Simulation summary

Formula, Symmetry, System, Theory, Result
La3TiBi5, No. 193, "(10-11) surface plane, terminated by a half layer of LaBi, with Bi beneath", r²SCAN+rVV10, Δz of surface La (positive away from the slab center) -0.29 Å; Δz of surface Bi (positive away from the slab center) -0.01 Å
In4Se3S2, No. 12, "(100) surface plane, In-terminated, with Se beneath", r²SCAN+rVV10, Δz of surface In (positive away from the slab center) 0.67 Å
SrCoP, P4/nmm, "(001) surface, ending in Sr over P", r²SCAN+rVV10, Δz of surface Sr (positive away from the slab center) -0.02 Å
SnTe, Pnma, "(001) surface, ending in Sn over Te", r²SCAN+rVV10, Δz of surface Sn (positive away from the slab center) -0.44 Å
α-strontium pyrovanadate, No. 2, "(100) surface plane, terminated by 2 O, with O beneath", r²SCAN, Δz of surface O (positive away from the slab center) -0.11 Å
YPdGa2, No. 63, "(010) surface plane, Y-terminated, with 2 Ga beneath", r²SCAN, Δz of surface Y (positive away from the slab center) -0.10 Å